DFT results

NaCrAsO₄ (P1̄, triclinic) was studied in PBE+U, where its unit cell volume (14 atoms) equals 215.7 Å³. Within PBEsol, YScAl₂N₄ (C2/m, monoclinic) is found to have a volume of the unit cell of 169.0 Å³, a number of formula units Z of 2 and a volume per atom of 10.56 Å³. Within PBEsol, PtMnO2 (R-3m) (remark: doubtful) is found to have a unit cell volume (hexagonal axes, 12 atoms) of 124.0 Å³. Within r2SCAN+rVV10, AlSiNSeF₂ (P2₁/c, monoclinic) is found to have a cell volume V (Z = 8) of 656.2 Å³ and a volume per atom of 13.67 Å³. YbYH₂O₄ (Pm, monoclinic) was studied in PBEsol, where its unit cell volume (8 atoms) equals 83.44 Å³. Within MACE-MPA-0 (machine-learned potential), MnNbCo4 (F-43m) is found to have a volume of the conventional unit cell of 296.9 Å³ and a number of atoms in the cell of 24. NbMoSSe₃ (P3m1, trigonal) was studied in rVV10, where its volume of the unit cell equals 128.4 Å³, its number of formula units Z equals 1 and its volume per atom equals 21.41 Å³. Ba₂CuTeO₆ (C2/m, monoclinic) was studied in rVV10, where its cell volume (40 atoms) equals 595.6 Å³ and its volume per atom equals 14.89 Å³. Within RPBE, Mg₄SeTe₃ (P3m1, trigonal) is found to have a unit cell volume of 273.9 Å³ and a number of formula units Z of 1. Within PBEsol, ordered Sr₀.₅Ca₀.₅O (I4₁/amd, tetragonal) is found to have a volume of the conventional unit cell (16 atoms) of 243.5 Å³ and a volume per atom of 15.22 Å³. Within HSE06, CdHg₄Zn₃S₈ (R3m, rhombohedral) is found to have a cell volume (hexagonal axes, 48 atoms) of 1132 Å³. CuAl₂O₄ (copper(II) aluminate) (I4₁/amd, tetragonal) was studied in r2SCAN+U, where its unit cell volume (28 atoms) equals 261.5 Å³.